Simulation summary

La3Zn3Ge2 (Cmcm)
functional: r2SCAN
plasma frequency: 1.98 eV
rms Fermi velocity: 2.50 ×10⁵ m/s
resistivity times mean free path: 34.1 ×10⁻¹⁶ Ω m²
lowest plasma frequency: 1.53 eV
highest plasma frequency: 2.62 eV
resistivity times mean free path along best axis: 20.9 ×10⁻¹⁶ Ω m²

rhombohedral Ca2RhGa3 (R-3m)
functional: r2SCAN
absorption of a small sphere in water (400 to 700 nm): 23 μm²/μm³
absorption of a small sphere in water (700 to 1350 nm): 5.1 μm²/μm³

cubic Ir2Si (Fm-3m)
functional: HSE06
density of states within about 0.2 eV of the Fermi level: 0.597 states/eV per atom
mean Fermi velocity: 8.200 10⁵ m/s

monoclinic FePd6 (C2/m)
functional: r2SCAN
nearest neighbours (Fe–Pd): 2.70 Å
nearest neighbours (Pd–Pd): 2.70 Å

tetragonal Ni5RhPt4 (P4/mmm)
functional: r2SCAN
elastic constant (C11): 388 GPa
elastic constant (C12): 141 GPa
elastic constant (C13): 189 GPa
elastic constant (C33): 301 GPa
elastic constant (C44): 137 GPa
elastic constant (C66): 81.7 GPa

trigonal Ir3Si2 (P-3m1)
functional: r2SCAN
nearest neighbours (Ir–Si): 2.38 Å

WB4 (P63/mmc), (10-10) surface, 7.6 Å film
functional: PBEsol
density of states within about 0.2 eV of the Fermi level: 0.267 states/eV per atom

tetragonal BaSr2CaPd (P4/mmm)
functional: HSE12s
density of states within about 0.2 eV of the Fermi level: 0.772 states/eV per atom

orthorhombic La6InGe2 (Immm)
functional: r2SCAN
states at the Fermi level: 0.77 per eV per atom

cubic KSrMg4 (F-43m)
functional: PBEsol
shear modulus (Hill average): 12.50 GPa
Young's modulus (Hill average): 31.64 GPa
elastic constant C11: 36.74 GPa
elastic constant C12: 15.35 GPa
elastic constant C44: 13.87 GPa
Poisson's ratio (Hill average): 0.265

orthorhombic Sr3Ga2N4 (Pnna)
functional: r2SCAN
bulk modulus: 89 GPa

MnPS3 (C2/m), S 2p core level, reference: 2H-TaS2, in space group 194
functional: r2SCAN
binding energy from the valence band top: 161.64 eV
binding energy shift: 0.83 eV
initial state part of the shift: 0.09 eV
screening part of the shift: 0.74 eV